Formula  Space group  Functional  Result
V4Cr3Al  P4/mmm  r2SCAN + SOC  orbital moments (spins along c, V) -0.017 μB; orbital moments (spins along a, V) -0.014 μB
CsBr3  R-3m, rhombohedral  r2SCAN+rVV10+SOC  volume 36.0 Å³/atom